Calculated properties

r2SCAN meta-GGA run on beta-B2O3 finished: cell volume = 149.0 Å³, number of formula units Z = 4, volume per atom = 7.450 Å³
CHGNet 0.3.0 (machine-learned potential) run on WCo (space group #166) finished: cell volume (hexagonal axes) = 82.08 Å³, number of formula units Z = 3
r2SCAN meta-GGA run on Mn3NiCu2 (space group #131) finished: cell volume = 300.2 Å³, number of formula units Z = 4, volume per atom = 12.51 Å³
r2SCAN meta-GGA run on Cr2NiIr9 (space group P4/mmm) finished: cell volume (Z = 1) = 164.2 Å³, volume per atom = 13.68 Å³
PET-OMat-S (machine-learned potential) run on Mg3Ir (space group P63/mmc) finished: cell volume (Z = 2) = 150.3 Å³, volume per atom = 18.79 Å³
OFR2 run on MnFe2Co3 (space group P4/mmm) finished: cell volume = 67.68 Å³, number of atoms in the cell = 6, volume per atom = 11.28 Å³
r2SCAN meta-GGA run on LaMgBeH7 (space group #1) finished: cell volume = 101.9 Å³, number of atoms in the cell = 10
SG4 run on RbTlCu4Cl4I2 (space group #6) finished: cell volume (Z = 1) = 308.1 Å³, volume per atom = 25.68 Å³
optB88-vdW run on tetragonal BiOBr finished: cell volume = 131.8 Å³, number of formula units Z = 2
DFT (PBE) run on ordered In0.5Al0.5P0.5Sb0.5 (space group #25) finished: cell volume = 111.8 Å³, number of atoms in the cell = 4
DFT (PBEsol) run on TiSn7O16 (space group C2) finished: cell volume = 563.6 Å³, number of formula units Z = 2
r²SCAN+U run on LiYMo3O8 (space group #156) finished: cell volume (13 atoms) = 160.0 Å³